DFT results

Task: estimate the r2SCAN result for FeMn3Lu2 in #166.
Answer: unit-cell volume (hexagonal axes, 18 atoms) 322.2 Å³ and volume per atom 17.90 Å³

Task: estimate the TM result for KRbPdO2 in C2/m.
Answer: unit-cell volume 337.7 Å³ and number of formula units Z 4

Q: What does LDA give for Cu3Au-type Ir3Hf?
A: The unit cell volume (4 atoms) is 59.01 Å³.

Task: estimate the rVV10 result for NbTa2Se3 in #155.
Answer: volume of the unit cell (hexagonal axes) 334.6 Å³ and number of atoms in the cell 18

Q: What does r2SCAN give for MnTiHfPb3O9 in #156?
A: The conventional cell volume (15 atoms) is 186.8 Å³ and the volume per atom is 12.46 Å³.

Q: What does PBEsol give for dolomite MgCaC2O6 in #148?
A: The cell volume (hexagonal axes, Z = 3) is 318.6 Å³.

Q: What does TM give for ZnNaK2F6 in #87 (remark: doubtful)?
A: The unit cell volume is 280.2 Å³ and the number of atoms in the cell is 20.

Task: estimate the SevenNet-0 (machine-learned potential) result for Mg3BaS4 in #194.
Answer: cell volume V 340.2 Å³ and number of atoms in the cell 16

Q: What does vdW-DF3-opt1 give for PtPd2RuGe2 in #115?
A: The unit cell volume (6 atoms) is 93.36 Å³ and the volume per atom is 15.56 Å³.

Task: estimate the r2SCAN+rVV10 result for Pd2CuBiO6 in #65.
Answer: cell volume (20 atoms) 239.6 Å³

Task: estimate the r2SCAN+rVV10 result for BaNI in C2/m.
Answer: unit cell volume (Z = 4) 391.6 Å³

Task: estimate the r2SCAN result for Zn5CdBe2S4Te4 in Cm.
Answer: unit cell volume 742.5 Å³, number of formula units Z 2 and volume per atom 23.20 Å³

Q: What does LDA give for Ba2MgO3 in Immm?
A: The conventional cell volume is 196.6 Å³ and the number of atoms in the cell is 12.

Q: What does r2SCAN give for Y6CP2 in #14?
A: The volume of the conventional unit cell is 432.7 Å³ and the number of atoms in the cell is 18.

Q: What does PET-MAD-S 1.6+D3(BJ) (machine-learned potential) give for Sn6GeSi5 in #156?
A: The volume of the conventional unit cell is 327.9 Å³ and the number of formula units Z is 1.

Q: What does PBEsol give for TaErC2 in #166?
A: The volume of the conventional unit cell (hexagonal axes) is 149.1 Å³ and the number of formula units Z is 3.

Task: estimate the r2SCAN+D3(BJ) result for AsP in P3m1.
Answer: unit-cell volume (2 atoms) 45.44 Å³

Task: estimate the r2SCAN result for Ru5Nd2B4 in #69.
Answer: unit cell volume 620.0 Å³ and number of formula units Z 4

Q: What does PBEsol give for CoCa8 in #225?
A: The unit-cell volume is 1307 Å³ and the number of formula units Z is 4.

Q: What does r2SCAN give for CaO4 in #136?
A: The cell volume V (10 atoms) is 150.3 Å³.

Q: What does r2SCAN give for alpha-alane (AlH3)?
A: The unit cell volume (hexagonal axes, 24 atoms) is 199.9 Å³.

Q: What does SevenNet-l3i5 (machine-learned potential) give for Ni3ISn2N in #160 (remark: doubtful: it relaxed to a cell whose proportions differ from the given one's by over 8%)?
A: The conventional cell volume (hexagonal axes, Z = 3) is 375.2 Å³.

Q: What does SCAN+rVV10 give for Al6Mn3V2Nb in #44?
A: The cell volume (24 atoms) is 313.0 Å³.

Task: estimate the PBEsol result for Sr3PbO4 in Pm-3m.
Answer: cell volume 135.3 Å³ and number of formula units Z 1

Task: estimate the PBEsol result for MoW in #11.
Answer: unit-cell volume 62.16 Å³ and number of formula units Z 2

Task: estimate the r2SCAN result for MgCaSi in #129.
Answer: cell volume (6 atoms) 139.3 Å³ and volume per atom 23.22 Å³

Task: estimate the MS0 result for AgGa3As2Se2 in P-4m2.
Answer: cell volume V 190.9 Å³ and number of atoms in the cell 8

Task: estimate the r2SCAN+rVV10 result for Bi3Rb3Te2SSe3 in #8.
Answer: cell volume (24 atoms) 798.0 Å³

Task: estimate the vdW-DF-C09 result for SnZrSe4 in #2.
Answer: unit cell volume (6 atoms) 152.8 Å³

Task: estimate the r2SCAN result for Zr3SiO8 in P-43m.
Answer: volume of the unit cell (12 atoms) 127.3 Å³ and volume per atom 10.61 Å³

Q: What does HSE06 give for Ti2GeSi3 in #25?
A: The unit cell volume is 86.12 Å³, the number of formula units Z is 1 and the volume per atom is 14.35 Å³.

Task: estimate the r2SCAN result for Re2TcO6 in P-31m.
Answer: unit-cell volume (9 atoms) 94.95 Å³